{"compound": "trigonal Y3Te2S", "space_group": "P-3m1", "method": "r²SCAN+rVV10", "plasma frequency [eV]": 3.89, "rms Fermi velocity [×10⁵ m/s]": 4.67, "resistivity times mean free path [×10⁻¹⁶ Ω m²]": 16.3, "lowest plasma frequency [eV]": 3.52, "highest plasma frequency [eV]": 4.06, "resistivity times mean free path along best axis [×10⁻¹⁶ Ω m²]": 15.1}
{"compound": "monoclinic ZrPd8Ga2", "space_group": "C2/m", "method": "r²SCAN", "plasma frequency [eV]": 3.68, "rms Fermi velocity [×10⁵ m/s]": 4.27, "resistivity times mean free path [×10⁻¹⁶ Ω m²]": 17.0, "lowest plasma frequency [eV]": 3.19, "highest plasma frequency [eV]": 3.99, "resistivity times mean free path along best axis [×10⁻¹⁶ Ω m²]": 14.4}
{"compound": "cubic Rb4CoH6", "space_group": "Im-3m", "method": "r²SCAN", "plasma frequency [eV]": 2.21, "rms Fermi velocity [×10⁵ m/s]": 5.22, "resistivity times mean free path [×10⁻¹⁶ Ω m²]": 52.3}
{"compound": "rhombohedral Mg6PtAu12", "space_group": "R-3", "method": "r²SCAN", "plasma frequency [eV]": 4.92, "rms Fermi velocity [×10⁵ m/s]": 7.84, "resistivity times mean free path [×10⁻¹⁶ Ω m²]": 16.7, "lowest plasma frequency [eV]": 4.55, "highest plasma frequency [eV]": 5.59, "resistivity times mean free path along best axis [×10⁻¹⁶ Ω m²]": 13.0}
{"compound": "SnIrSe4", "space_group": "C2/m", "method": "r²SCAN+rVV10", "plasma frequency [eV]": 2.27, "rms Fermi velocity [×10⁵ m/s]": 2.70, "resistivity times mean free path [×10⁻¹⁶ Ω m²]": 29.2, "lowest plasma frequency [eV]": 1.61, "highest plasma frequency [eV]": 3.12, "resistivity times mean free path along best axis [×10⁻¹⁶ Ω m²]": 16.4}
{"compound": "tetragonal Sr8As5S", "space_group": "I-4", "method": "r²SCAN+rVV10", "plasma frequency [eV]": 1.44, "rms Fermi velocity [×10⁵ m/s]": 2.04, "resistivity times mean free path [×10⁻¹⁶ Ω m²]": 52.5, "lowest plasma frequency [eV]": 1.43, "highest plasma frequency [eV]": 1.45, "resistivity times mean free path along best axis [×10⁻¹⁶ Ω m²]": 52.5}
{"compound": "Hf2TiZn", "space_group": "P4/mmm", "method": "r²SCAN", "plasma frequency [eV]": 3.12, "rms Fermi velocity [×10⁵ m/s]": 2.92, "resistivity times mean free path [×10⁻¹⁶ Ω m²]": 15.6, "lowest plasma frequency [eV]": 2.95, "highest plasma frequency [eV]": 3.45, "resistivity times mean free path along best axis [×10⁻¹⁶ Ω m²]": 12.5}
{"compound": "FePt4CuGa2", "space_group": "P4/mmm", "method": "r²SCAN", "plasma frequency [eV]": 6.29, "rms Fermi velocity [×10⁵ m/s]": 7.76, "resistivity times mean free path [×10⁻¹⁶ Ω m²]": 11.0, "lowest plasma frequency [eV]": 4.79, "highest plasma frequency [eV]": 6.91, "resistivity times mean free path along best axis [×10⁻¹⁶ Ω m²]": 9.12}
{"compound": "Ca2PdGa2", "space_group": "C2/m", "method": "r²SCAN", "plasma frequency [eV]": 3.26, "rms Fermi velocity [×10⁵ m/s]": 4.04, "resistivity times mean free path [×10⁻¹⁶ Ω m²]": 20.0, "lowest plasma frequency [eV]": 2.04, "highest plasma frequency [eV]": 3.72, "resistivity times mean free path along best axis [×10⁻¹⁶ Ω m²]": 15.5}
{"compound": "tetragonal Mg2Ni5GeB2", "space_group": "P4/mbm", "method": "r²SCAN", "plasma frequency [eV]": 4.13, "rms Fermi velocity [×10⁵ m/s]": 3.79, "resistivity times mean free path [×10⁻¹⁶ Ω m²]": 12.0, "lowest plasma frequency [eV]": 3.21, "highest plasma frequency [eV]": 5.52, "resistivity times mean free path along best axis [×10⁻¹⁶ Ω m²]": 7.72}
{"compound": "trigonal WMo3Te2Se4S2", "space_group": "P3m1", "method": "r²SCAN+rVV10", "plasma frequency [eV]": 0.51, "rms Fermi velocity [×10⁵ m/s]": 1.81, "resistivity times mean free path [×10⁻¹⁶ Ω m²]": 376, "lowest plasma frequency [eV]": 0.00, "highest plasma frequency [eV]": 0.63, "resistivity times mean free path along best axis [×10⁻¹⁶ Ω m²]": 250}
{"compound": "SrNiAsH", "space_group": "P4/nmm", "method": "r²SCAN", "plasma frequency [eV]": 3.87, "rms Fermi velocity [×10⁵ m/s]": 4.86, "resistivity times mean free path [×10⁻¹⁶ Ω m²]": 16.4, "lowest plasma frequency [eV]": 0.72, "highest plasma frequency [eV]": 4.72, "resistivity times mean free path along best axis [×10⁻¹⁶ Ω m²]": 11.1}
{"compound": "Co2As", "space_group": "P-62m", "method": "r²SCAN", "plasma frequency [eV]": 1.42, "rms Fermi velocity [×10⁵ m/s]": 1.87, "resistivity times mean free path [×10⁻¹⁶ Ω m²]": 51.3, "lowest plasma frequency [eV]": 1.18, "highest plasma frequency [eV]": 1.81, "resistivity times mean free path along best axis [×10⁻¹⁶ Ω m²]": 29.6}
{"compound": "hexagonal ZnMn4N3", "space_group": "P6_3/mmc", "method": "r²SCAN", "plasma frequency [eV]": 2.46, "rms Fermi velocity [×10⁵ m/s]": 2.94, "resistivity times mean free path [×10⁻¹⁶ Ω m²]": 26.2, "lowest plasma frequency [eV]": 1.83, "highest plasma frequency [eV]": 2.72, "resistivity times mean free path along best axis [×10⁻¹⁶ Ω m²]": 22.2}
{"compound": "HfNiRuGa", "space_group": "F-43m", "method": "r²SCAN", "plasma frequency [eV]": 4.28, "rms Fermi velocity [×10⁵ m/s]": 4.16, "resistivity times mean free path [×10⁻¹⁶ Ω m²]": 12.2, "spin polarisation of current [%]": 36}
{"compound": "rhombohedral Hf2CSb", "space_group": "R-3m", "method": "r²SCAN", "plasma frequency [eV]": 4.98, "rms Fermi velocity [×10⁵ m/s]": 6.08, "resistivity times mean free path [×10⁻¹⁶ Ω m²]": 12.7, "lowest plasma frequency [eV]": 2.90, "highest plasma frequency [eV]": 5.75, "resistivity times mean free path along best axis [×10⁻¹⁶ Ω m²]": 9.72}
{"compound": "tetragonal Ag9ZnIn2", "space_group": "P4/mmm", "method": "r²SCAN", "plasma frequency [eV]": 7.44, "rms Fermi velocity [×10⁵ m/s]": 11.6, "resistivity times mean free path [×10⁻¹⁶ Ω m²]": 10.8, "lowest plasma frequency [eV]": 6.65, "highest plasma frequency [eV]": 7.81, "resistivity times mean free path along best axis [×10⁻¹⁶ Ω m²]": 10.0}
{"compound": "tetragonal CaAu6Sn2", "space_group": "P4/mmm", "method": "r²SCAN", "plasma frequency [eV]": 5.17, "rms Fermi velocity [×10⁵ m/s]": 8.96, "resistivity times mean free path [×10⁻¹⁶ Ω m²]": 17.0, "lowest plasma frequency [eV]": 4.47, "highest plasma frequency [eV]": 5.49, "resistivity times mean free path along best axis [×10⁻¹⁶ Ω m²]": 15.4}
{"compound": "orthorhombic Pd5Sn2", "space_group": "Cccm", "method": "r²SCAN", "plasma frequency [eV]": 3.84, "rms Fermi velocity [×10⁵ m/s]": 5.03, "resistivity times mean free path [×10⁻¹⁶ Ω m²]": 17.9, "lowest plasma frequency [eV]": 3.42, "highest plasma frequency [eV]": 4.40, "resistivity times mean free path along best axis [×10⁻¹⁶ Ω m²]": 14.2}
{"compound": "tetragonal Ca2Pt4InSn3", "space_group": "P-4m2", "method": "r²SCAN", "plasma frequency [eV]": 4.65, "rms Fermi velocity [×10⁵ m/s]": 6.26, "resistivity times mean free path [×10⁻¹⁶ Ω m²]": 14.7, "lowest plasma frequency [eV]": 2.96, "highest plasma frequency [eV]": 5.30, "resistivity times mean free path along best axis [×10⁻¹⁶ Ω m²]": 11.4}
{"compound": "rhombohedral CaSc2Cu9", "space_group": "R-3m", "method": "r²SCAN", "plasma frequency [eV]": 4.44, "rms Fermi velocity [×10⁵ m/s]": 4.16, "resistivity times mean free path [×10⁻¹⁶ Ω m²]": 11.5, "lowest plasma frequency [eV]": 4.37, "highest plasma frequency [eV]": 4.57, "resistivity times mean free path along best axis [×10⁻¹⁶ Ω m²]": 11.0}
{"compound": "cubic ScZrMn4", "space_group": "F-43m", "method": "r²SCAN", "plasma frequency [eV]": 2.87, "rms Fermi velocity [×10⁵ m/s]": 2.73, "resistivity times mean free path [×10⁻¹⁶ Ω m²]": 17.3}
{"compound": "Ca2Pd3AuSb4", "space_group": "P-4m2", "method": "r²SCAN", "plasma frequency [eV]": 3.99, "rms Fermi velocity [×10⁵ m/s]": 6.70, "resistivity times mean free path [×10⁻¹⁶ Ω m²]": 21.7, "lowest plasma frequency [eV]": 3.46, "highest plasma frequency [eV]": 4.23, "resistivity times mean free path along best axis [×10⁻¹⁶ Ω m²]": 19.0}
{"compound": "orthorhombic SrPd2Bi", "space_group": "Pna2_1", "method": "r²SCAN", "plasma frequency [eV]": 2.26, "rms Fermi velocity [×10⁵ m/s]": 4.20, "resistivity times mean free path [×10⁻¹⁶ Ω m²]": 44.8, "lowest plasma frequency [eV]": 1.53, "highest plasma frequency [eV]": 3.00, "resistivity times mean free path along best axis [×10⁻¹⁶ Ω m²]": 27.7}
{"compound": "tetragonal Ca4Pd3Pt", "space_group": "P4/mmm", "method": "r²SCAN", "plasma frequency [eV]": 3.69, "rms Fermi velocity [×10⁵ m/s]": 6.04, "resistivity times mean free path [×10⁻¹⁶ Ω m²]": 23.8, "lowest plasma frequency [eV]": 3.67, "highest plasma frequency [eV]": 3.72, "resistivity times mean free path along best axis [×10⁻¹⁶ Ω m²]": 22.7}
{"compound": "orthorhombic Nb2Ru3Pd3", "space_group": "Pmmm", "method": "r²SCAN", "plasma frequency [eV]": 4.91, "rms Fermi velocity [×10⁵ m/s]": 4.56, "resistivity times mean free path [×10⁻¹⁶ Ω m²]": 10.5, "lowest plasma frequency [eV]": 3.85, "highest plasma frequency [eV]": 5.67, "resistivity times mean free path along best axis [×10⁻¹⁶ Ω m²]": 7.64}
{"compound": "trigonal WFeP8", "space_group": "P-31c", "method": "r²SCAN", "plasma frequency [eV]": 1.38, "rms Fermi velocity [×10⁵ m/s]": 2.33, "resistivity times mean free path [×10⁻¹⁶ Ω m²]": 81.8, "lowest plasma frequency [eV]": 1.33, "highest plasma frequency [eV]": 1.41, "resistivity times mean free path along best axis [×10⁻¹⁶ Ω m²]": 77.3}
{"compound": "cubic ScCu4Ga", "space_group": "F-43m", "method": "r²SCAN", "plasma frequency [eV]": 1.14, "rms Fermi velocity [×10⁵ m/s]": 3.39, "resistivity times mean free path [×10⁻¹⁶ Ω m²]": 159}
{"compound": "rhombohedral ZrMo2Fe9", "space_group": "R-3m", "method": "r²SCAN", "plasma frequency [eV]": 2.64, "rms Fermi velocity [×10⁵ m/s]": 2.63, "resistivity times mean free path [×10⁻¹⁶ Ω m²]": 19.8, "lowest plasma frequency [eV]": 2.46, "highest plasma frequency [eV]": 2.72, "resistivity times mean free path along best axis [×10⁻¹⁶ Ω m²]": 18.2}
{"compound": "tetragonal HfRh5Zn4", "space_group": "P4/mmm", "method": "r²SCAN", "plasma frequency [eV]": 5.13, "rms Fermi velocity [×10⁵ m/s]": 6.34, "resistivity times mean free path [×10⁻¹⁶ Ω m²]": 12.2, "lowest plasma frequency [eV]": 4.68, "highest plasma frequency [eV]": 5.35, "resistivity times mean free path along best axis [×10⁻¹⁶ Ω m²]": 11.2}
{"compound": "orthorhombic La2Rh3In5", "space_group": "Cmc2_1", "method": "r²SCAN", "plasma frequency [eV]": 2.81, "rms Fermi velocity [×10⁵ m/s]": 3.40, "resistivity times mean free path [×10⁻¹⁶ Ω m²]": 22.9, "lowest plasma frequency [eV]": 1.55, "highest plasma frequency [eV]": 4.07, "resistivity times mean free path along best axis [×10⁻¹⁶ Ω m²]": 11.6}
{"compound": "monoclinic Sr6Mg3Zn", "space_group": "P2_1/m", "method": "r²SCAN", "plasma frequency [eV]": 1.81, "rms Fermi velocity [×10⁵ m/s]": 2.26, "resistivity times mean free path [×10⁻¹⁶ Ω m²]": 37.7, "lowest plasma frequency [eV]": 1.69, "highest plasma frequency [eV]": 1.95, "resistivity times mean free path along best axis [×10⁻¹⁶ Ω m²]": 33.1}